{"formula": "CaAg₂Bi₂", "sg": "P4/nmm", "case": "(001) slab", "xc": "r²SCAN", "remark": "on (001), N next to Ag and Ca, H to Bi and Ca", "r2SCAN E_act for surface dissociation of NH₃ (gas-phase initial state) [eV]": 1.43, "NH₃ dissociation barrier relative to the adsorbed molecule at the r2SCAN level [eV]": 1.80, "r2SCAN transition-state energy for NH₃ dissociation [eV]": 1.428, "r2SCAN energy of NH₃ fragments coadsorbed on neighboring sites [eV]": 1.32}
{"formula": "TiNbAl₆", "sg": "P4/mmm", "case": "(112) slab", "xc": "r²SCAN", "remark": "on (112), with the saddle 0.06 eV below the gas", "r2SCAN E_act for surface dissociation of NH₃ (gas-phase initial state) [eV]": 0.00}
{"formula": "Li₂BaMg₂Si₂", "sg": "R-3m", "case": "(10-11) slab", "xc": "r²SCAN", "remark": "on (10−11), N next to Ba and Mg, H to Ba and Si", "r2SCAN E_act for surface dissociation of NH₃ (gas-phase initial state) [eV]": 0.13, "NH₃ dissociation barrier relative to the adsorbed molecule at the r2SCAN level [eV]": 0.80, "r2SCAN transition-state energy for NH₃ dissociation [eV]": 0.13}